Simulation summary

Q: What does HSE06+D3(BJ) give for triclinic BiSb₇O₁₂ (No. 1)?
A: The calculated direct band gap is 3.290 eV.

Task: estimate the LC-ωPBE result for GaBP2 (P-4m2) (at 2 GPa).
Answer: calculated direct band gap 5.975 eV

Task: estimate the vdW-DF-cx result for rhombohedral HgPb₄S₅ (No. 166).
Answer: calculated direct band gap 0.574 eV

Task: estimate the optB88-vdW result for the (100) surface of triclinic BaI₄ (No. 2) (5.7 Å thick layer).
Answer: calculated direct band gap 1.613 eV

Q: What does hybrid DFT (HSE06) give for rhombohedral Cs₂K₂BeSb₂ (No. 166)?
A: The calculated direct band gap is 1.511 eV.

Q: What does DSH give for CaMg2Bi2 (P-3m1) (at 0.5 GPa)?
A: The calculated direct band gap is 1.095 eV.

Task: estimate the hybrid DFT (HSE06) result for rhombohedral Cs₂LuScSe₄ (No. 166).
Answer: calculated direct band gap 3.142 eV, Hill-averaged shear modulus G_H 24.40 GPa, Hill-averaged Young's modulus 60.69 GPa, elastic constant C11 72.69 GPa, elastic constant C12 20.78 GPa and elastic constant C13 21.69 GPa

Task: estimate the GW (G0W0@HSE06) result for trigonal ScGe₂SbTe₅ (No. 156) (under 1 GPa) (remark: doubtful).
Answer: calculated direct band gap 0.587 eV

Task: estimate the GW (G0W0@r2SCAN) result for rhombohedral lanthanum sesquiselenide (La₂Se₃) (No. 167).
Answer: calculated direct band gap 3.787 eV
When La2Se3 (I-43d) is measured, the band gap is 2.3 eV.

Q: What does DFT (LDA) give for tetragonal xenon difluoride (XeF₂) (No. 139)?
A: The calculated direct band gap is 2.376 eV.

Q: What does hybrid DFT (HSE06) give for tetragonal Rb₂InBr₄Cl (No. 107)?
A: The calculated direct band gap is 3.912 eV.

Task: estimate the DFT (LDA) result for Sr2GeO4 (I4/mmm).
Answer: calculated direct band gap 3.204 eV